Computed values

Pt$_{10}$Co$_{8}$Mn$_{2}$B [R-3m] by DFT (r2SCAN) → formation enthalpy -0.17 eV/atom
NiGe$_{7}$V$_{8}$O$_{32}$ [Fmm2] by r²SCAN+U → formation enthalpy -2.14 eV/atom
Ag$_{2}$TiZrSi$_{4}$ [P4mm] by hybrid DFT (HSE06) → formation enthalpy -0.29 eV/atom
Ba3Fe2O5Br2 [I213] by r²SCAN+U → formation enthalpy -2.46 eV/atom